Calculated properties

According to HSE06, CeTeCl [P4/nmm, #129] has a largest local magnetic moment (spin contribution) of 0.987 μ_B.
According to r2SCAN, the Sr-Mg-Ru-Ga compound SrMg$_{2}$RuGa [P4/mmm, #123] has an average volume of strontium atoms by Bader partitioning of 22.4 Å^3, an average volume of magnesium atoms by Bader partitioning of 10.9 Å^3, an average volume of ruthenium atoms by Bader partitioning of 49.1 Å^3 and an average volume of gallium atoms by Bader partitioning of 27.5 Å^3.
According to r2SCAN, Ti5NiRu4 [P4/mmm] has a D(E$_{F}$) of 0.35 per eV per atom.
According to r²SCAN+rVV10, C14H32B2CoO18 [P-1] has an energy above the convex hull of 101 meV/atom, an atomisation energy per atom of 4.58 eV per atom and a mass density of 1.67 g cm⁻³.
According to r²SCAN+rVV10, the potassium gadolinium zinc selenide KGdZnSe$_{3}$ [Cmcm, #63] has a hole effective mass along a of 0.29 m₀, a hole effective mass along b of 2.5 m₀ and an effective hole mass along the crystallographic c axis of 4.7 m₀.
At the r²SCAN+rVV10 level, the fcc Pt (110)/cubic Li$_{3}$Sb (110) interface, coincidence cell 3 (remark: this method failed a lab check: work of separation) shows a W$_{sep}$ of 2.86 J m⁻².
At the LDA level, the Sc-Pd compound ScPd [Cmmm, #65] shows an electronic DOS in a window of about ±0.4 eV centered on the Fermi energy of 0.717 states/eV per atom.
At the r²SCAN shifted to the HSE06 gap level, ordered Ba$_{1.5}$Ca$_{0.5}$Ge [Ibam, #72] shows a calculated absorption threshold measured from the band-gap energy of 0.07 eV, an energy at which direct absorption first reaches 10 per micrometre of 1.49 eV, a direct contribution to the absorption coefficient at 589 nm of 52 per μm and a limiting efficiency of a 0.5-micrometre-thick solar cell based on the direct absorption spectrum of 6.1 %.
At the r2SCAN level, TaCo3B2 [Imma] shows a calculated band gap of 0.00 eV.
According to r2SCAN, the yttrium aluminum silicide Y$_{2}$Al$_{3}$Si$_{2}$ [C2/m, #12] has a pressure derivative of the highest mode frequency of 5.8 cm-1/GPa, a Grüneisen parameter of the highest-frequency mode of 1.31, a minimum mode Grüneisen parameter for frequencies at or above 50 cm-1 of 1.1 and a bulk modulus B of 91 GPa.
According to r2SCAN, the La-Y-Pt compound LaYPt$_{2}$ [Amm2, #38] has an average Bader charge of La of 1.50 e, an average Bader charge of Y of 1.75 e and an average Bader charge of Pt of -1.63 e.
According to DD-RSH-CAM, Li on the Hg site ($\mathrm{Li_{Hg}}$) in ordered Hg$_{0.25}$Zn$_{0.75}$Te [Pmn2$_{1}$, #31] has a (0/1−) charge transition level above the VBM of 0.05 eV and a (0/1−) charge transition level below the CBM of 1.99 eV.